Calculated properties

Calculations on Hg2SiSe4 (space group I-4) with r²SCAN yield a bulk modulus of 35 GPa. Calculations on hexagonal Zn₃PdIr₂Zr₃ (space group P-62m, hexagonal) with r²SCAN yield a number of electrons in occupied 3d states per Zn atom of 9.9 and a DOS-weighted average of E − E_F over occupied Zn 3d states of -7.29 eV. Calculations on holes in monoclinic silver fluorosulfate (space group P2₁, monoclinic) with HSE06 + SOC yield a Seebeck coefficient S at T = 600 K and doping concentration 1e+18 cm⁻³ of 757 uV/K, a Seebeck coefficient S at T = 600 K and doping concentration 1e+19 cm⁻³ of 559 uV/K, a Seebeck coefficient S at T = 600 K and doping concentration 1e+20 cm⁻³ of 360 uV/K and a Seebeck coefficient S at T = 600 K and doping concentration 1e+21 cm⁻³ of 160 uV/K. Calculations on rhombohedral PdSr₄O₆ (space group R-3c, rhombohedral) with perturbation theory (r²SCAN) yield an ε_inf specified in the AMSET settings of 4.6. With HSE06, we obtain for F_S in orthorhombic indium monosulfide (space group Pnnm, orthorhombic) a charge-state transition level (+/−) referenced to the VBM of 1.79 eV and a charge-state transition level (+/−) under the CBM of 0.41 eV. With r²SCAN, we obtain for trigonal SnAl₂Ga₃La₃O₁₄ (space group P321, trigonal) (temperature: 300 K) a lattice component of thermal conductivity (κ_l) of 1.3 W/mK, an isotopically pure lattice thermal conductivity of 1.3 W/mK, a κ_L at 100 nm grain size of 1.3 W/mK, a lattice thermal diffusivity α_L of 0.56 mm²/s, a volumetric heat capacity at constant volume of 2.37 MJ/(m³ K) and a mode-heat-capacity-weighted average anharmonic linewidth as a percentage of frequency of 4.7. Calculations on a rhombohedral ZrScP₂(11-20) slab (space group R-3m, rhombohedral) (3.7-Å-thick slab) with HSE06 yield a calculated energy band gap of 0.00 eV. With PET-OMat-S (machine-learned potential), we obtain for Lu2Rh2Sb (space group Immm) a volume per atom of 20.4 Å3/atom. Calculations on trigonal Pt₂NbSSe₅ (space group P3m1, trigonal) with MS0 (remark: doubtful: it includes the strain energy of another functional's geometry) yield an E_f of -0.51 eV atom⁻¹. Calculations on In vacancy in BaCu3InS4 (space group Ama2) (in the growth that favours it most) with r²SCAN with HSE06 band edges yield a defect formation energy ΔH_D,q (q = -3, E_F = E_V) of 4.03 eV. With r²SCAN, we obtain for orthorhombic NiLa₄O₈ (space group Cmmm, orthorhombic) (remark: doubtful) a hole eff. mass (directional harmonic avg.) of 3.111 m₀. Calculations on rhombohedral Ga₃Ru₄Zr (space group R-3m, rhombohedral) with r²SCAN yield an average Bader volume per Zr atom of 11.6 Å3, an average Bader volume per Ru atom of 17.1 Å3 and an average Bader volume per Ga atom of 11.8 Å3.